Simulation summary

Sn3GeS4 (space group Pm) | r2SCAN+rVV10 | non-polar reference's energy above the crystal 241 meV/atom
kesterite Ag2ZnGeS4 (space group I-4) | r2SCAN, for one domain at 0 K | size of the longitudinal piezoelectric coefficient d along c 0.0 pC/N
CdBH$_{5}$ (space group C2/c) | HSE | computed smallest direct gap 3.657 eV | hole mass (harmonic mean over directions) 1.042 m_e
TaRu$_{3}$ (space group I4/mmm) | r²SCAN (remark: without LO-TO splitting) | highest zone-center phonon 220 cm⁻¹
LiAg$_{5}$Br$_{2}$Cl$_{4}$ (space group Amm2) | r2SCAN+rVV10 | volume 23.3 Å³ per atom
MnAg$_{2}$Au (space group I4/mmm) | r²SCAN | plasma frequency 4.80 eV | rms Fermi velocity 7.01 ×10⁵ m/s | resistivity times mean free path 16.0 ×10⁻¹⁶ Ω m² | lowest plasma frequency 4.67 eV | highest plasma frequency 5.05 eV | resistivity times mean free path along best axis 14.4 ×10⁻¹⁶ Ω m²
Cs2P2Se6 (space group Immm), at 300 K | r2SCAN+rVV10 | lattice thermal conductivity within one 100 nm grain (a) 0.77 W/(m K) | lattice thermal conductivity within one 100 nm grain (b) 0.31 W/(m K) | lattice thermal conductivity within one 100 nm grain (c) 0.48 W/(m K)
Ag$_{2}$FeScO$_{4}$ (space group P$\bar{3}$m1) | r2SCAN+U | electrons per atom (filled shells, Ag 4d) 9.7 | band centre from the valence band top (filled shells, Ag 4d) -3.08 eV | electrons per atom (filled shells, Fe 3d) 5.6 | band centre from the valence band top (filled shells, Fe 3d) -6.32 eV | electrons per atom (filled shells, Sc 3d) 1.2 | band centre from the valence band top (filled shells, Sc 3d) -3.47 eV
Li4VN3 (space group Ibca) | HSE | computed least direct gap 3.15 eV | computed band gap with spin-orbit coupling 3.06 eV
C12H11IN2O (space group P-1) | r2SCAN+rVV10 | quadrupole coupling size (I) 1776 MHz | highest NQR line (I) 532 MHz
diamond cubic Si, C$_\text{i}$–Bi$_\text{Si}$ complex | HSE (remark: the host may rearrange around Bi_Si–C_i(0)) | transition level above valence band (+1/0) 0.63 eV | transition level below conduction band (+1/0) 0.52 eV
Fm-3m InTe(100) on P63/mmc LiO(10-12) | r2SCAN+rVV10 (remark: this method failed a lab check: work of separation) | work of separation 0.68 J/m²
GaP/In$_{x}$Al$_{1-x}$P (x = 0.1875) heterojunction on a (001) Al$_{0.25}$Ga$_{0.75}$P substrate | HSE06+SOC | electron barrier from the first layer into the second -0.510 eV | hole barrier from the first layer into the second 0.394 eV | computed first layer's gap 2.20 eV | computed second layer's gap 2.08 eV
4BS (Pb$_{5}$O$_{4}$(SO$_{4}$)) | r²SCAN | shear modulus 15.8 GPa | Young's modulus 40.1 GPa | Poisson ratio 0.27 | density 7.79 g/cm³ | hydrostatic bulk modulus 27.2 GPa | universal anisotropy index 0.65; vs experimental value: density = 8.095 g/cm³ (monoclinic, calculated from X-ray cell)
(10$\bar{1}$1)-oriented Co$_{3}$Ga$_{2}$ surface (space group R$\bar{3}$m) | r²SCAN | work function 4.55 eV
WSi$_{2}$(101) [I4/mmm]/ScGe(111) [Cmcm] | r2SCAN+rVV10 | work of separation 2.35 J/m² | shortest distance across 2.31 Å | contact potential 0.97 eV